First-principles data

Al2BeSe4 (Pmn21) by r2SCAN+rVV10 -> magnetic moment 0.00 μB/formula unit
CsTaP2O8 (P-3) by r²SCAN -> magnetic moment 0.00 μB/formula unit
In2GeTe4 (P-3m1) by r2SCAN+rVV10 -> magnetic moment 0.00 μB/formula unit
AlGa3Pt2 (Pn-3m) by r2SCAN+rVV10 -> magnetic moment 0.00 μB/formula unit
C12H22CoN4O6 (P-1) by r2SCAN+rVV10 -> magnetic moment 3.00 μB/formula unit
BaNiSe2O8 (R-3) by r2SCAN+U -> magnetic moment 2.00 μB/formula unit
LiCdNi2F7 (Imma) by r²SCAN -> magnetic moment 0.00 μB/formula unit
IrO(AsO4) (Pnma) by r2SCAN+rVV10 -> magnetic moment 0.00 μB/formula unit
GaMnLa2O6 (P21/c) by r2SCAN+U+rVV10 (remark: the magnetic order is undecided) -> magnetic moment 0.00 μB/formula unit
Co2MnTiSb2 (I-42d) by r²SCAN -> magnetic moment 3.0 μB/formula unit
IrAsTe (P213) by r²SCAN -> magnetic moment 0.00 μB/formula unit
GdSr2As6 (P21/c) by PBE+U (remark: another spin order may be lower) -> magnetic moment 7.61 μB/formula unit
Cs2Al2Sn3O10 (C2/m) by r²SCAN -> magnetic moment 0.00 μB/formula unit
ZnCN2 (I-42d) by r2SCAN+rVV10 -> magnetic moment 0.00 μB/formula unit
InNdOSe2 (P4/nmm) by PBEsol+SOC (remark: another spin order may be lower) -> magnetic moment 2.87 μB/formula unit
MoWFe2S8 (Imm2) by r2SCAN+D3(BJ) (remark: another spin order may be lower) -> magnetic moment 3.88 μB/formula unit
NaZnP (F-43m) by HSE06 -> magnetic moment 0.00 μB/formula unit
ZnMn2TeO6 (R3) by r2SCAN+U+rVV10 -> magnetic moment 0.00 μB/formula unit
FeCrF6 (R-3) by r²SCAN (remark: not the ground state) -> magnetic moment 8.0 μB/formula unit
HgF2 (P-3m1) by r2SCAN+D4 -> magnetic moment 0.00 μB/formula unit
EuCeN2 (R-3m) by r²SCAN -> magnetic moment 7.0 μB/formula unit
Cu3Ni5 (Cmmm) by PBEsol -> magnetic moment 1.78 μB/formula unit
C7H7CoNO6 (C2/c) by r2SCAN+rVV10 -> magnetic moment 0.00 μB/formula unit
MoTiNa2O6 (R-3) by HSE06 -> magnetic moment 0.00 μB/formula unit
CuFeSb2O6 (R3) by HSE06 (remark: another spin order may be lower) -> magnetic moment 5.0 μB/formula unit
AlTiSe3 (Cmc21) by r2SCAN+rVV10 (remark: the magnetic order is undecided) -> magnetic moment 1.0 μB/formula unit
Pd3La2P4 (P-4m2) by r²SCAN -> magnetic moment 0.00 μB/formula unit
Al5Ti2Si (P-4m2) by r²SCAN -> magnetic moment 0.00 μB/formula unit
Ag6Au2Fe (C2/m) by PBEsol (remark: another spin order may be lower) -> magnetic moment 3.10 μB/formula unit
CrICl2 (C2/m) by r2SCAN+U (remark: the magnetic order is undecided) -> magnetic moment 0.00 μB/formula unit
Ge2MoN4 (P63/mmc) by r²SCAN -> magnetic moment 0.00 μB/formula unit
CaZnOS (P63mc) by r²SCAN -> magnetic moment 0.00 μB/formula unit